Calculated properties

At the r2SCAN+rVV10 level, Sb2B2N3P in R3m shows a cell volume V (hexagonal axes, 24 atoms) of 292.1 Å³ and a volume per atom of 12.17 Å³.

At the HSE06 level, CsRhSSe in R3m shows a cell volume V (hexagonal axes) of 284.5 Å³ and a number of formula units Z of 3.

At the r2SCAN level, Cs₂HgO₂ in I4/mmm shows a cell volume V (Z = 2) of 284.0 Å³.

According to r2SCAN+rVV10, InSnTe₂ in R3̄m has a cell volume V (hexagonal axes) of 367.6 Å³ and a number of atoms in the cell of 12.

At the MACE-MPA-0 (machine-learned potential) level, O₆TaTi₂ in P312 shows a cell volume V of 98.92 Å³ and a number of atoms in the cell of 9.

According to r2SCAN, Ag₂Au₈Ga in C2/m has a cell volume V (22 atoms) of 381.7 Å³.

According to r2SCAN+rVV10, Cd₄Mg₁₀SnTe₁₆ in Imm2 has a cell volume V of 2112 Å³ and a number of atoms in the cell of 62.

According to PBEsol, CsSb₂Sn₃V₃ in P3m1 has a cell volume V of 240.8 Å³ and a number of atoms in the cell of 9.

According to r2SCAN, AuIn₃Pt in P2/m has a cell volume V of 212.8 Å³ and a number of formula units Z of 2.

According to HSE06, wurtzite boron monophosphide in P6₃mc has a cell volume V of 46.32 Å³, a number of formula units Z of 2 and a volume per atom of 11.58 Å³.

At the vdW-DF2 level, K4Pb2BiSb3 in Cm shows a cell volume V (20 atoms) of 912.9 Å³ and a volume per atom of 45.64 Å³.

According to vdW-DF3-opt2, BiB4N4 in R-3m has a cell volume V (hexagonal axes) of 707.9 Å³, a number of formula units Z of 6 and a volume per atom of 13.11 Å³.

According to r2SCAN, Fe₂Ti₃Zr in P4/mmm has a cell volume V of 93.24 Å³ and a number of formula units Z of 1.

According to r2SCAN, IrNb₆Rh in Pm3̄ has a cell volume V of 136.6 Å³ and a number of atoms in the cell of 8.

According to rev-vdW-DF2, Sb₂SnTe₅ in P1 has a cell volume V (Z = 1) of 298.2 Å³.

According to r2SCAN, cubic erbium(III) hydride has a cell volume V (16 atoms) of 130.1 Å³.

According to r2SCAN, BiGa₄P₃ in P4̄3m has a cell volume V of 182.1 Å³, a number of atoms in the cell of 8 and a volume per atom of 22.77 Å³.

According to r2SCAN, As₄BeMgSi₂ in I4̄ has a cell volume V (16 atoms) of 338.4 Å³ and a volume per atom of 21.15 Å³.

According to r2SCAN, tricadmium tellurate in P2₁/c has a cell volume V (20 atoms) of 251.0 Å³.

At the optB86b-vdW level, NaYbS2 in R-3m shows a cell volume V (hexagonal axes, 12 atoms) of 262.0 Å³ and a volume per atom of 21.83 Å³.

At the r2SCAN level, Fe53P in R32 shows a cell volume V (hexagonal axes, Z = 3) of 1973 Å³.

According to HSE06+D3, CS2 in Cmce has a cell volume V of 355.1 Å³ and a number of formula units Z of 4.

At the r2SCAN level, MnRh2Zn in Fm-3m shows a cell volume V (Z = 4) of 216.3 Å³ and a volume per atom of 13.52 Å³.

At the r2SCAN level, IrPd₂Ti₂ in I4/mmm shows a cell volume V of 150.7 Å³ and a number of atoms in the cell of 10.